{"compound": "Mg2AsN3", "space_group": "Cmc21", "method": "r2SCAN", "unit cell volume [Å³]": 287.3, "number of atoms in the cell": 24, "volume per atom [Å³]": 11.97}
{"compound": "PtCo3Ge2", "space_group": "P-6m2", "method": "r2SCAN", "cell volume V (Z = 1) [Å³]": 77.47, "volume per atom [Å³]": 12.91}
{"compound": "frolovite (calcium metaborate tetrahydrate)", "method": "r2SCAN+rVV10", "unit-cell volume [Å³]": 282.3, "number of formula units Z": 2, "volume per atom [Å³]": 7.430}
{"compound": "Na2CaGdF8", "space_group": "I-4m2", "method": "r2SCAN", "cell volume (Z = 2) [Å³]": 319.7, "volume per atom [Å³]": 13.32}
{"compound": "Ta3B2C", "space_group": "Cmmm", "method": "r2SCAN", "unit cell volume (12 atoms) [Å³]": 136.7, "volume per atom [Å³]": 11.39}
{"compound": "In3AlN3P", "space_group": "P3m1", "method": "PBEsol", "cell volume (Z = 1) [Å³]": 129.8}
{"compound": "KAlSi", "space_group": "P4/nmm", "method": "r2SCAN", "conventional cell volume [Å³]": 149.3, "number of atoms in the cell": 6}
{"compound": "Cd2InN", "space_group": "R-3m", "method": "HSE06", "volume of the conventional unit cell (hexagonal axes) [Å³]": 228.5, "number of atoms in the cell": 12}
{"compound": "cesium nitrate", "space_group": "R32", "method": "MS-B86bl", "unit cell volume (hexagonal axes) [Å³]": 392.5, "number of formula units Z": 3}
{"compound": "MgSnSe2", "space_group": "R-3m", "method": "PBEsol", "cell volume V (hexagonal axes) [Å³]": 283.6, "number of formula units Z": 3}
{"compound": "PbC3O8", "space_group": "Cmmm", "method": "MACE-MPA-0 (machine-learned potential)", "cell volume V (Z = 2) [Å³]": 250.3}
{"compound": "ZrCu4P3", "space_group": "R-3m", "method": "r2SCAN", "cell volume V (hexagonal axes, 24 atoms) [Å³]": 352.6, "volume per atom [Å³]": 14.69}
{"compound": "anti-bixbyite beryllium nitride", "method": "HSE06", "unit-cell volume [Å³]": 529.6, "number of formula units Z": 16}
{"compound": "Rb2H4AsPO8", "space_group": "C2", "method": "r2SCAN", "cell volume (32 atoms) [Å³]": 439.5, "volume per atom [Å³]": 13.73}
{"compound": "niobium iron antimonide half-Heusler", "method": "PBEsol", "unit cell volume (Z = 4) [Å³]": 204.0}
{"compound": "TiV3W8", "space_group": "P-4m2", "method": "r2SCAN", "unit-cell volume [Å³]": 201.2, "number of atoms in the cell": 12, "volume per atom [Å³]": 16.77}
{"compound": "Lu4N2S3", "space_group": "C2/m", "method": "r2SCAN", "volume of the conventional unit cell (Z = 2) [Å³]": 354.1}
{"compound": "Cd2SSe", "space_group": "R-3m", "method": "LDA", "cell volume (hexagonal axes, 12 atoms) [Å³]": 242.6}
{"compound": "Cu11O2(AsO4)6", "space_group": "P-1", "method": "r2SCAN+U", "cell volume (43 atoms) [Å³]": 488.9}
{"compound": "Ir3Au5", "space_group": "P4/mmm", "method": "PBEsol", "cell volume (8 atoms) [Å³]": 126.7}
{"compound": "Li2TaNbO6", "space_group": "R3", "method": "LAK", "volume of the unit cell (hexagonal axes) [Å³]": 343.5, "number of formula units Z": 3}
{"compound": "α-Rb2Te", "space_group": "Pnma", "method": "r2SCAN+rVV10", "unit cell volume [Å³]": 539.4, "number of atoms in the cell": 12, "volume per atom [Å³]": 44.95}
{"compound": "Mo2IrPt", "space_group": "Pmmm", "method": "r2SCAN", "conventional cell volume (4 atoms) [Å³]": 59.84, "volume per atom [Å³]": 14.96}
{"compound": "Hf4Zn2Sn5", "space_group": "P2/m", "method": "HSE06", "volume of the unit cell [Å³]": 234.0, "number of formula units Z": 1}
{"compound": "Cr4RhIr3", "space_group": "Pmma", "method": "r2SCAN", "unit-cell volume [Å³]": 217.6, "number of formula units Z": 2, "volume per atom [Å³]": 13.60}
{"compound": "CaRu4P12 skutterudite", "method": "r2SCAN", "unit cell volume [Å³]": 523.3, "number of atoms in the cell": 34}
{"compound": "MgZrCo4", "space_group": "F-43m", "method": "PBEsol", "conventional cell volume [Å³]": 306.5, "number of formula units Z": 4}
{"compound": "Cu2PtCl6", "space_group": "C2/m", "method": "r2SCAN+rVV10", "unit-cell volume [Å³]": 411.8, "number of formula units Z": 2}
{"compound": "Ta2V3Ni", "space_group": "R-3m", "method": "r2SCAN", "cell volume (hexagonal axes) [Å³]": 258.3, "number of atoms in the cell": 18}
{"compound": "YNiBi", "space_group": "P6_3/mmc", "method": "PBEsol", "unit-cell volume (6 atoms) [Å³]": 129.0, "volume per atom [Å³]": 21.50}
{"compound": "Nb12O29", "space_group": "C2/m", "method": "r2SCAN", "volume of the unit cell (82 atoms) [Å³]": 1152}
{"compound": "N2S3O", "space_group": "Cc", "method": "r2SCAN+D4", "unit cell volume (24 atoms) [Å³]": 442.6, "volume per atom [Å³]": 18.44}